Compound; Space group; System; Method; Remark; Result
Li2HgSiSe3Te; Cc, No. 9; -; GGA-PBEsol; -; average volume per atom 25.4 Å^3/atom
Ba5Ta4O15; P-3m1; -; r²SCAN; -; "lattice thermal conductivity along the a axis at room temperature from the Boltzmann transport equation with r2SCAN 3.87 W/mK; κ_ph(300 K) parallel to b from the Peierls–Boltzmann equation at the r²SCAN level 3.87 W/mK; κ_L along c at room temperature (r2SCAN-BTE) 2.36 W/mK; phonon mean free path at which the normalized cumulative κ_L reaches 0.5 (BTE with r2SCAN, T = 300 K) 14.4 nm; Tr(κ_L)/3 of the isotopically pure material at room temperature (BTE, r2SCAN functional) 3.38 W/mK; τ_4ph⁻¹/τ_tot⁻¹ for heat-carrying modes (r2SCAN-BTE, T = 300 K) 8.6 %"
NO2; Im-3; at 1 GPa; r²SCAN+D3(BJ); -; frequency of the lowest Γ-point optical mode (negative values denote imaginary frequencies) 72.73 1/cm
TaC(100) with a ScS(100) overlayer, fit 2; -; -; r²SCAN+rVV10; -; "work of separation 1.13 J/m2; closest atomic contact across the interface 2.34 Å; work function of ScS minus that of TaC -0.874 eV"
BaMn2Al9; P6/mmm; -; r²SCAN; -; K_0 72 GPa
ZnSb2O3Cl2; Pnma; -; r²SCAN+rVV10; -; density ρ 4.69 g cm⁻³
Ni9Si; Cmmm, No. 65; -; r²SCAN; -; theoretical E_gap 0.00 eV
CoSnSe3; P2_1/m, No. 11; -; r²SCAN+rVV10; -; "real permittivity ε′ at 633 nm 8.5; imaginary part of the dielectric constant at a wavelength of 633 nm 20"
VTiSi2C4; P3m1; on the lattice of WTiSi2C4; MACE-MPA-0 (machine-learned potential); without LO-TO splitting; ω_max(Γ) 698 1/cm
K3Th2NpN6; C2/m, No. 12; -; r²SCAN; -; E_form -1.10 eV per atom
vacancy-ordered double perovskite Cs2PtCl6; -; calculated at 300 K; r²SCAN+rVV10; -; "median mean free path Λ of thermal energy carriers 14 nm; median heat-carrier speed 1.4 km s⁻¹; median τ_ph (heat carriers) 8.7 ps"
SrCaSmBiO6; P-1, No. 2; -; r²SCAN shifted to the HSE06 gap; -; "refractive index at 589 nm for light polarized nearly perpendicular to the ab plane 2.04; n (λ = 589 nm, E at 42° to a) 2.05; index of refraction at 589 nm along a principal axis tilted 41° from b 2.07"
C10H14CuN4O12; P-1, No. 2; -; r²SCAN+rVV10; -; net magnetic moment μ 0.02 Bohr magnetons per atom
SrCa3Rh8; R3m; -; r²SCAN; -; "11 component of the elastic stiffness tensor in Voigt notation 196 GPa; 12 component of the elastic stiffness tensor in Voigt notation 103 GPa; 13 component of the elastic stiffness tensor in Voigt notation 95.1 GPa; 33 component of the elastic stiffness tensor in Voigt notation 199 GPa; 44 component of the elastic stiffness tensor in Voigt notation 43.6 GPa; 14 component of the elastic stiffness tensor in Voigt notation -6.7 GPa"
quartz-type BAsO4; -; arsenic-on-boron antisite defect; r²SCAN with HSE06 band edges; further charges may be stable; emission bandwidth at room temperature for electron capture by a center of charge +2 0.86 eV
I-42d CuInS2(103) on I-42d CuGaS2(103); -; -; r²SCAN+rVV10; -; "work of separation 1.81 J/m2; closest atomic contact across the interface 2.28 Å; interfacial dipole 0.179 eV"